Crystal, Symmetry, Functional, G [GPa], Tensile modulus [GPa]
LaTh2PS4, "Pmc21, no. 26", r2SCAN, 38, 98